Within r²SCAN, the (112) Ni5Pt2 surface (space group No. 12) is found to have a vacuum work function of 4.96 eV.
the (100) FeAl surface (space group No. 123) (Al termination above Fe) was studied in r²SCAN, where its vacuum work function equals 3.96 eV.
the (010) HgBiSb surface (space group No. 12) was studied in r²SCAN+rVV10, where its vacuum work function equals 4.15 eV.
Within r²SCAN, the (01-12) surface of LaMg2Ni9 (space group R-3m) (ending in 3 Ni over Mg) is found to have a vacuum work function of 4.32 eV.
Within HSE, the (100) Be2SnSiP4 surface (space group No. 82) (7.8 Å film) is found to have a vacuum work function of 5.03 eV.
the (110) Sc4HfPd5 surface (space group No. 123) (9.2 Å film) was studied in HSE, where its vacuum work function equals 3.56 eV.
Within GGA-PBEsol, the (110) surface of Cr5Al (space group P4/mmm) (4.1 Å film) is found to have a vacuum work function of 4.86 eV.
The (001) surface of Eu2Cu(SO4)2(TeO3)2 (space group P-1) (ending in Eu over O) was studied in r²SCAN, where its vacuum work function equals 6.93 eV.
Within HSE, the (100) VW8 surface (space group No. 139) (9.4 Å film) is found to have a vacuum work function of 4.11 eV.
Within r²SCAN, the (100) ZrNbN surface (space group No. 129) (9.9 Å film) is found to have a vacuum work function of 3.23 eV.
A sheet of GeSb2Se4 (two layers, parallel, Se over Ge) was studied in MS2 (remark: doubtful: the k-mesh, or the interpolation on it, may be too coarse), where its vacuum work function equals 5.59 eV.
the (101) CaIrGe3 surface (space group No. 107) (a half layer of Ca termination above Ge) was studied in r²SCAN, where its vacuum work function equals 3.44 eV.
Within r²SCAN, the (100) surface of Ti2Sn3 (space group Cmce) (ending in TiSn2 over TiSn) is found to have a vacuum work function of 3.97 eV.
Within r²SCAN+rVV10, the (101) YPd2Si2 surface (space group No. 139) is found to have a vacuum work function of 3.51 eV.
Within r²SCAN+rVV10, the (11-1) surface of Ba3LaO4 (space group C2/m) is found to have a vacuum work function of 2.37 eV.
Within r²SCAN, the (101) Zr5Si2Te surface (space group No. 140) (a half layer of Zr termination above Zr and Si) is found to have a vacuum work function of 3.22 eV.
Within r²SCAN, the (001) surface of CaLaBiFeO6 (space group Pc) (ending in half a plane of O over BiFe) is found to have a vacuum work function of 3.86 eV.
Within GGA-PBEsol, the (11-20) surface of LaPdCuGa (space group R3m) (8.7 Å film) is found to have a vacuum work function of 3.85 eV.
Within r²SCAN, the (001) LaAg2F6 surface (space group No. 12) (Ag termination above F) is found to have a vacuum work function of 6.79 eV.
the (001) Sc5Zr4N10 surface (space group No. 12) (ScN termination above ScN and N) was studied in r²SCAN, where its vacuum work function equals 2.01 eV.
Within GGA-PBEsol, the (100) Sc2Ni2In surface (space group No. 127) (10.6 Å film) is found to have a vacuum work function of 3.35 eV.
the (101) Ca2Hg surface (space group No. 62) was studied in r²SCAN, where its vacuum work function equals 2.97 eV.
Within r²SCAN, the (100) LaMg4Rh surface (space group No. 51) (a half layer of Mg termination above Mg and LaMgRh) is found to have a vacuum work function of 3.30 eV.
Within r²SCAN, the (100) Ta4WMn surface (space group No. 123) (Ta2W termination above Ta2Mn) is found to have a vacuum work function of 3.99 eV.